cubic Laves phase YNi2(111)/cubic SrO(100) junction, coincidence cell 2; r²SCAN+rVV10; shortest nearest-neighbor distance across the interface: 2.04 Å; interfacial dipole: 2.79 eV
orthorhombic Ta3S2(010)/orthorhombic GeSe(001) junction; r²SCAN+rVV10; shortest nearest-neighbor distance across the interface: 2.74 Å; interfacial dipole: 0.333 eV
NaCl-type ErAs(100)/tetragonal Bi2O2Se(103) junction; r²SCAN+rVV10; shortest nearest-neighbor distance across the interface: 2.18 Å
orthorhombic Ag3Sn(001)/tetragonal SnO2(110) junction, coincidence cell 3; r²SCAN+rVV10; shortest nearest-neighbor distance across the interface: 2.11 Å; interfacial dipole: -1.48 eV
Fd-3m C(110) on Pnma LaLuO3(001); r²SCAN+rVV10; shortest nearest-neighbor distance across the interface: 1.38 Å
Fm-3m YSb(100) on P63/mmc SrAgP(10-14); r²SCAN+rVV10; shortest nearest-neighbor distance across the interface: 2.83 Å; interfacial dipole: 0.94 eV
hexagonal CaTa4O11(11-20)/monoclinic V2Se9(110) junction; r²SCAN+rVV10; shortest nearest-neighbor distance across the interface: 1.89 Å
cubic ScSb(100)/tetragonal PbTiO3(210) junction; r²SCAN+rVV10; shortest nearest-neighbor distance across the interface: 1.99 Å; interfacial dipole: 0.73 eV
cubic ScS(100)/trigonal CaZn2As2(0001) junction; r²SCAN+rVV10; shortest nearest-neighbor distance across the interface: 2.53 Å; interfacial dipole: -0.740 eV
face-centered cubic Ag(111)/trigonal Pd3P2S8(0001) junction; r²SCAN+rVV10; shortest nearest-neighbor distance across the interface: 2.52 Å; interfacial dipole: -0.49 eV
tetragonal MnIr(110)/tetragonal TaP(001) junction; r²SCAN+rVV10; shortest nearest-neighbor distance across the interface: 2.42 Å
Pm-3m HfIr3(110) on I-4 ZnIn2Se4(100); r²SCAN+rVV10; shortest nearest-neighbor distance across the interface: 2.45 Å; interfacial dipole: -0.37 eV
Im-3m Na(110) on P63/mmc MoS2(0001); r²SCAN+rVV10; shortest nearest-neighbor distance across the interface: 2.72 Å; interfacial dipole: -1.75 eV
body-centered cubic Nb(110)/tetragonal Ga2AsP(100) [zincblende (110)] junction; r²SCAN+rVV10; shortest nearest-neighbor distance across the interface: 2.52 Å; interfacial dipole: 0.31 eV
tetragonal TaO2(100)/monoclinic Ba2ZnO3(010) junction; r²SCAN+rVV10; shortest nearest-neighbor distance across the interface: 2.79 Å; interfacial dipole: 2.05 eV
P42/mnm IrO2(101) on Ibam SiSe2(110); r²SCAN+rVV10; shortest nearest-neighbor distance across the interface: 1.65 Å; interfacial dipole: 0.38 eV
hexagonal VP(10-10)/hexagonal MoTe2(0001) junction; r²SCAN+rVV10; shortest nearest-neighbor distance across the interface: 3.20 Å; interfacial dipole: 0.34 eV
face-centered cubic Pt(111)/trigonal Pr2O2S(0001) junction, coincidence cell 4; r²SCAN+rVV10; shortest nearest-neighbor distance across the interface: 2.11 Å; interfacial dipole: 1.09 eV
Pa-3 PdSb2(110) on I-43d Th3Sb4(110); r²SCAN+rVV10; shortest nearest-neighbor distance across the interface: 2.59 Å; interfacial dipole: 0.16 eV
Im-3m W(110) on Pnma CaSnO3(100); r²SCAN+rVV10; shortest nearest-neighbor distance across the interface: 2.05 Å; interfacial dipole: 0.948 eV
P41212 SiO2(001) on C2/c GdNbO4(110); r²SCAN+rVV10; shortest nearest-neighbor distance across the interface: 1.64 Å
P63/mmc Ti2AlN(0001) on I-42d MgGeP2(100); r²SCAN+rVV10; shortest nearest-neighbor distance across the interface: 2.34 Å; interfacial dipole: -0.49 eV
F-43m CdSe(100) on I-42d ZnSnSb2(100), fit 3; r²SCAN+rVV10; distance between the closest film and substrate atoms: 2.61 Å
P63/mmc Ti3Al(0001) on P-3m1 CaZn2As2(0001); r²SCAN+rVV10; shortest nearest-neighbor distance across the interface: 2.53 Å; interfacial dipole: 0.39 eV
trigonal Ni2In3(01-11)/cubic SrTiO3(110) junction; r²SCAN+rVV10; shortest nearest-neighbor distance across the interface: 1.94 Å; interfacial dipole: 0.31 eV
tetragonal NbAs(001)/cubic Ge(111) junction; r²SCAN+rVV10; shortest nearest-neighbor distance across the interface: 2.63 Å
I41/amd WB(001) on P-4m2 HgCdTe2(001) [zincblende (100)]; r²SCAN+rVV10; shortest nearest-neighbor distance across the interface: 2.47 Å; interfacial dipole: 0.29 eV
F-43m CdS(100) on P212121 As2O5(100); r²SCAN+rVV10; shortest nearest-neighbor distance across the interface: 1.67 Å
tetragonal NbP(001)/cubic Ge(110) junction, coincidence cell 2; r²SCAN+rVV10; shortest nearest-neighbor distance across the interface: 2.65 Å
cubic ZrN(100)/orthorhombic GeS(100) junction; r²SCAN+rVV10; shortest nearest-neighbor distance across the interface: 2.75 Å; interfacial dipole: -1.61 eV
cubic Laves phase HfMo2(111)/cubic SiC2N4(111) junction; r²SCAN+rVV10; shortest nearest-neighbor distance across the interface: 2.06 Å
tetragonal InGaSb2(001) [zincblende (100)]/chalcopyrite CuInTe2(001) junction, coincidence cell 3; r²SCAN+rVV10; distance between the closest film and substrate atoms: 2.53 Å